DFT results

- In2Se3 (R-3): r2SCAN+rVV10 shifted to the HSE06 gap refractive index in the long-wavelength limit 3.16, clamped-ion dielectric permittivity ε(∞) 10.0, refractive index n (λ = 589 nm) 3.60, long-wavelength refractive-index anisotropy 0.042, refractive-index anisotropy at 589 nm 0.044, photon energy at which the direct absorption coefficient reaches 1 μm⁻¹ 0.90 eV; vs experiment: In2Se3 (phase not stated): electronic permittivity = 9.53